DFT results

r2SCAN+rVV10 predicts that C16H28N10O10Zn (P-1) has an average Bader charge of Zn of 1.42 e, an average Bader charge of C of 0.65 e, an average Bader charge of O of -1.28 e, an average Bader charge of N of -0.86 e and an average Bader charge of H of 0.34 e.

r²SCAN gives Mg2Ir5GaSi2 (P4/mbm) an average Bader charge of Mg of 1.67 e, an average Bader charge of Ir of -1.41 e, an average Bader charge of Ga of 0.68 e and an average Bader charge of Si of 1.52 e.

r²SCAN predicts that G-phase Hf6Ni16Si7 has an average Bader charge of Hf of 1.58 e, an average Bader charge of Ni of -0.63 e and an average Bader charge of Si of 0.07 e.

r2SCAN+rVV10 gives C17H13F3N2O3S (P-1) an average Bader charge of C of 0.22 e, an average Bader charge of O of -1.40 e, an average Bader charge of N of -1.27 e, an average Bader charge of S of 3.52 e and an average Bader charge of F of -0.68 e.